DFT results

Al4N3P [Cm] / DFT-r2SCAN / volume of the unit cell: 201.5 Å³ / number of formula units Z: 2
Pd3Ag [Pm-3m] / MACE-MPA-0 (machine-learned potential) / volume of the unit cell (Z = 1): 63.94 Å³